Computed values

r²SCAN+rVV10 predicts that BaAsSe$_3$ (P2$_1$/c) (for T = 600 K) has a phonon thermal conductivity (κ$_{ph}$) of 0.53 W/m-K, a κ$_L$ (isotopically pure) of 0.53 W/m-K, a lattice thermal conductivity of a polycrystal with 100 nm grains of 0.46 W/m-K, a lattice thermal diffusivity (D$_{lat}$) of 0.39 mm²/s, a constant-volume heat capacity of 1.36 MJ/(m³ K) and a heat-capacity-weighted relative anharmonic linewidth (% of phonon frequency) of 5.4.
DFT (r2SCAN) gives BaLaGa$_4$ (Immm) (remark: metallic, and in good metals electrons carry most of the heat) a bulk/shear modulus ratio of 1.39, a longitudinal elastic wave velocity (v$_l$) of 4.30 km s⁻¹, a shear sound velocity of 2.61 km s⁻¹, a mean acoustic wave velocity of 2.88 km s⁻¹, a Debye temperature (Θ$_D$) of 289 K and a minimum lattice contribution to the thermal conductivity of 0.60 W/m-K.